According to r²SCAN, magnesium cobaltite (MgCo2O4) (Pnma, #62) has a share of the positive part of the expansion at 300 K that modes with a negative Grüneisen parameter cancel, by r2SCAN of 0.00 % and a mean linear thermal expansion at 300 K in the full quasi-harmonic approximation by r2SCAN of 7.3 10⁻⁶/K.